SiGe (#160) | AM05 | cell volume (hexagonal axes) 523.4 Å³ | number of atoms in the cell 24 | volume per atom 21.81 Å³
Bi2Te3 (R-3m) | PBE+D3(BJ) | cell volume (hexagonal axes) 504.4 Å³ | number of formula units Z 3
Ge2Bi2O5 (#164) | r2SCAN+rVV10 | cell volume 135.6 Å³ | number of atoms in the cell 9
GaBAsSb (#160) | DFT-PBEsol | cell volume (hexagonal axes, Z = 3) 243.6 Å³ | volume per atom 20.30 Å³
delta′-NbN | DFT (r2SCAN) | cell volume 42.62 Å³ | number of atoms in the cell 4
Ag (#225) | DFT (r2SCAN) | cell volume 69.13 Å³ | number of atoms in the cell 4 | volume per atom 17.28 Å³
VO2 (#60) | DFT (r2SCAN) | cell volume 234.2 Å³ | number of atoms in the cell 24
Ti3S4F (P1) | r2SCAN+rVV10 | cell volume (72 atoms) 1237 Å³ | volume per atom 17.18 Å³
N8H20P4O12 (#2) | r2SCAN+rVV10 | cell volume 391.2 Å³ | number of atoms in the cell 44
AlCo2AuO4 (#12) | DFT-PBEsol | cell volume (16 atoms) 165.1 Å³
Mn3LiCsO6 (#5) | DFT-PBEsol | cell volume 281.9 Å³ | number of atoms in the cell 22
distorted inverse spinel VCuLiO4 | PBE0 | cell volume (28 atoms) 287.0 Å³
SrC2 (#12) | DFT (r2SCAN) | cell volume (12 atoms) 232.2 Å³
CuAgSe6 (#12) | rev-vdW-DF2 | cell volume (16 atoms) 388.3 Å³
Bi2LaHg2Ag (#164) | MACE-MPA-0 (machine-learned potential) | cell volume (6 atoms) 167.8 Å³
PtBa2Sb2 (#12) | r2SCAN+rVV10 | cell volume 665.8 Å³ | number of atoms in the cell 20
Ga2PSb (#8) | hybrid DFT (HSE06) | cell volume 389.0 Å³ | number of formula units Z 4 | volume per atom 24.31 Å³
InCa2Br5 (#63) | r2SCAN+rVV10 | cell volume (Z = 4) 1054 Å³ | volume per atom 32.95 Å³
Li4SbN3 (#73) | DFT (r2SCAN) | cell volume 684.2 Å³ | number of atoms in the cell 64
MnP-type VS | optB86b-vdW | cell volume (8 atoms) 106.9 Å³
WN (#194) | DFT-PBE | cell volume 82.35 Å³ | number of formula units Z 4
ScY2MgN (#123) | hybrid DFT (HSE06) | cell volume (Z = 1) 107.6 Å³ | volume per atom 21.53 Å³
Sn4Se3S (Pm-3m) | SevenNet-0 (machine-learned potential) | cell volume (8 atoms) 216.9 Å³ | volume per atom 27.11 Å³
CoCuYGe2 (#119) | DFT-PBEsol | cell volume 158.8 Å³ | number of atoms in the cell 10